Calculated properties

gamma'-MoC
functional: r²SCAN
unit-cell volume: 83.33 Å³
number of formula units Z: 4
volume per atom: 10.42 Å³